Computed values

[HSE06 with spin–orbit coupling] tetragonal CuSnSeF (P4/nmm): thermoelectric power of the undoped crystal at 600 K = -341 uV/K, thermoelectric power of the undoped crystal at 900 K = -221 uV/K